{"compound": "Na3MoN3", "space_group": "Cc", "method": "HSE06 hybrid DFT", "unit cell volume (Z = 8) [Å³]": 845.0}
{"compound": "LuGa2AlO6", "space_group": "R3", "method": "SevenNet-0 (machine-learned potential)", "conventional cell volume (hexagonal axes, 30 atoms) [Å³]": 314.0, "volume per atom [Å³]": 10.47}
{"compound": "Y3Pd2Mg", "space_group": "P4/mmm", "method": "HSE06 hybrid DFT", "conventional cell volume (6 atoms) [Å³]": 142.2}
{"compound": "Zn3SnPb2As3Sb3", "space_group": "Cm", "method": "r2SCAN meta-GGA", "cell volume (Z = 2) [Å³]": 698.5, "volume per atom [Å³]": 29.10}
{"compound": "Li2AgVO4", "space_group": "P-6m2", "method": "DFT (PBEsol)", "volume of the conventional unit cell (Z = 1) [Å³]": 95.72}
{"compound": "AcCd2", "space_group": "Imma", "method": "r2SCAN meta-GGA", "cell volume V [Å³]": 354.8, "number of atoms in the cell": 12, "volume per atom [Å³]": 29.57}
{"compound": "NbRu2In", "space_group": "I4/mmm", "method": "r2SCAN meta-GGA", "volume of the conventional unit cell [Å³]": 127.4, "number of atoms in the cell": 8}
{"compound": "Na2ZnSn5", "space_group": "Cc", "method": "r2SCAN meta-GGA", "unit cell volume [Å³]": 906.6, "number of formula units Z": 4}